Simulation summary

DFT (LDA) run on K₂Nb₂O₉Rb₆ (space group P-1, No. 2) finished: volume of the conventional unit cell (Z = 1) = 388.0 Å³
Stillinger-Weber (force field) run on CdHgSe₃Zn (space group Imm2, No. 44) finished: volume of the conventional unit cell (12 atoms) = 313.0 Å³, volume per atom = 26.08 Å³
DFT-PBEsol run on ClCs₂PTi (space group P-6m2, No. 187) finished: volume of the conventional unit cell (Z = 1) = 178.9 Å³, volume per atom = 35.77 Å³
DFT (r2SCAN) run on Al₄CeSc₃ (space group R-3m, No. 166) finished: volume of the conventional unit cell (hexagonal axes) = 498.7 Å³, number of formula units Z = 3, volume per atom = 20.78 Å³